[r2SCAN+rVV10] BN(110) [F4̄3m]/HfS₂ monolayer (remark: this method missed its lab check): static permittivity of the film along the normal = 7.14